orthorhombic Nb6MoRh [Cmmm] by HSE -> cell volume (16 atoms) 268.8 Å³
hexagonal PtB3 [P-6m2] by MS-B86bl -> unit cell volume (4 atoms) 35.32 Å³
trigonal Ag2NiTi2S6 [P-31m] by r²SCAN -> unit cell volume 202.6 Å³, number of formula units Z 1, volume per atom 18.42 Å³
rhombohedral Fe4CoSi2 [R-3m] by GGA-PBEsol -> conventional cell volume (hexagonal axes) 222.8 Å³, number of formula units Z 3
LaAu7Ga5 [Imm2] by r²SCAN -> unit-cell volume 474.8 Å³, number of atoms in the cell 26
cubic NbPt3 [Pm-3m] by HSE -> unit-cell volume 62.03 Å³, number of formula units Z 1, volume per atom 15.51 Å³
cubic Na4Br3Cl [Pm-3m] by r²SCAN -> unit cell volume 200.3 Å³, number of formula units Z 1
cubic Ta2MoRe [Fm-3m] by rSCAN -> unit cell volume 262.1 Å³, number of atoms in the cell 16, volume per atom 16.38 Å³
trigonal Ni5Cu4 [P-3m1] by r²SCAN -> volume of the conventional unit cell 98.01 Å³, number of formula units Z 1
tetragonal CsRbPdCuCl6 [I-4m2] by r²SCAN -> cell volume V 494.5 Å³, number of formula units Z 2
rhombohedral ScHI2 [R3m] by r²SCAN+D3(BJ) -> conventional cell volume (hexagonal axes) 284.5 Å³, number of formula units Z 3
rhombohedral PbSe [R-3m] by GGA-PBEsol -> cell volume (hexagonal axes) 170.7 Å³, number of formula units Z 3
orthorhombic ordered ZnS0.25Se0.5Te0.25 [Amm2] by r²SCAN -> volume of the conventional unit cell (16 atoms) 370.9 Å³, volume per atom 23.18 Å³
orthorhombic Nd3Mn4Sn4 [Immm] by r²SCAN -> volume of the unit cell (22 atoms) 522.9 Å³
Ni2AgIn4 [R-3m] by HISS -> unit cell volume (hexagonal axes, Z = 3) 416.0 Å³
TlPbBr3 [Pm-3m] by r²SCAN -> unit cell volume 202.9 Å³, number of atoms in the cell 5